Simulation summary

InPS2Se2 (P1, no. 1) by r2SCAN → lowest optical phonon at the zone centre (negative if imaginary) 62.74 cm⁻¹, mean linear thermal expansion coefficient at 300 K 13.40 10⁻⁶/K, mean Grüneisen parameter at 300 K 0.592, heat capacity at constant pressure at 300 K 134.28 J/(mol K), entropy at 298.15 K 200.04 J/(mol K)
GaAl5N5Sb (R3, no. 146) by PET-OMAD-S (machine-learned potential) → lowest optical phonon at the zone centre (negative if imaginary) 118.5 cm⁻¹, mean linear thermal expansion coefficient at 300 K 5.232 10⁻⁶/K, mean Grüneisen parameter at 300 K 0.927, heat capacity at constant pressure at 300 K 219.8 J/(mol K), entropy at 298.15 K 196.2 J/(mol K)
K2HfNbO6 (Fm-3m) by PET-OMAD-S (machine-learned potential) → lowest optical phonon at the zone centre (negative if imaginary) 137.6 cm⁻¹, mean linear thermal expansion coefficient at 300 K 4.694 10⁻⁶/K, mean Grüneisen parameter at 300 K 0.859, heat capacity at constant pressure at 300 K 211.9 J/(mol K), entropy at 298.15 K 243.7 J/(mol K)
TiIn (Pmma, no. 51) by r2SCAN → lowest optical phonon at the zone centre (negative if imaginary) 78.43 cm⁻¹, mean linear thermal expansion coefficient at 300 K 12.11 10⁻⁶/K, mean Grüneisen parameter at 300 K 1.745, heat capacity at constant pressure at 300 K 49.82 J/(mol K), entropy at 298.15 K 71.12 J/(mol K)
chalcopyrite BeSnP2 by PET-OMAD-S (machine-learned potential) → lowest optical phonon at the zone centre (negative if imaginary) 95.59 cm⁻¹, mean linear thermal expansion coefficient at 300 K 3.800 10⁻⁶/K, mean Grüneisen parameter at 300 K 0.498, heat capacity at constant pressure at 300 K 81.80 J/(mol K), entropy at 298.15 K 94.00 J/(mol K)
ZrSn3O8 (Pmmm, no. 47) by r2SCAN → lowest optical phonon at the zone centre (negative if imaginary) 69.78 cm⁻¹, mean linear thermal expansion coefficient at 300 K 2.751 10⁻⁶/K, mean Grüneisen parameter at 300 K 0.673, heat capacity at constant pressure at 300 K 224.0 J/(mol K), entropy at 298.15 K 215.0 J/(mol K)
CuGaSn (F-43m, no. 216) by PET-OMAD-S (machine-learned potential) → lowest optical phonon at the zone centre (negative if imaginary) 130.7 cm⁻¹, mean linear thermal expansion coefficient at 300 K 22.14 10⁻⁶/K, mean Grüneisen parameter at 300 K 2.259, heat capacity at constant pressure at 300 K 75.72 J/(mol K), entropy at 298.15 K 123.48 J/(mol K)
CdAlAsTe (R3m) by PET-OMAD-S (machine-learned potential) → lowest optical phonon at the zone centre (negative if imaginary) 42.33 cm⁻¹, mean linear thermal expansion coefficient at 300 K 4.032 10⁻⁶/K, thermal expansion coefficient across the c axis at 300 K 0.637 10⁻⁶/K, thermal expansion coefficient along the c axis at 300 K 10.82 10⁻⁶/K, mean Grüneisen parameter at 300 K 0.444, heat capacity at constant pressure at 300 K 93.92 J/(mol K)
MgTiRhTl (F-43m) by PET-OMAD-S (machine-learned potential) → lowest optical phonon at the zone centre (negative if imaginary) 140.3 cm⁻¹, mean linear thermal expansion coefficient at 300 K 16.93 10⁻⁶/K, mean Grüneisen parameter at 300 K 2.737, heat capacity at constant pressure at 300 K 97.20 J/(mol K), entropy at 298.15 K 145.96 J/(mol K)
ScAlN2 (Pmmm, no. 47) by PBEsol → lowest optical phonon at the zone centre (negative if imaginary) 167.3 cm⁻¹, mean linear thermal expansion coefficient at 300 K 8.699 10⁻⁶/K, mean Grüneisen parameter at 300 K 1.981, heat capacity at constant pressure at 300 K 73.16 J/(mol K), entropy at 298.15 K 56.56 J/(mol K)
HfSi2GeO8 (Cmmm) by r2SCAN → lowest optical phonon at the zone centre (negative if imaginary) 97.87 cm⁻¹, mean linear thermal expansion coefficient at 300 K 4.107 10⁻⁶/K, mean Grüneisen parameter at 300 K 1.129, heat capacity at constant pressure at 300 K 198.7 J/(mol K), entropy at 298.15 K 157.2 J/(mol K)
SrCaMgAsSb (Cmc21) by PET-OMAD-S (machine-learned potential) → lowest optical phonon at the zone centre (negative if imaginary) 58.22 cm⁻¹, mean linear thermal expansion coefficient at 300 K 16.86 10⁻⁶/K, mean Grüneisen parameter at 300 K 1.340, heat capacity at constant pressure at 300 K 121.45 J/(mol K), entropy at 298.15 K 187.05 J/(mol K)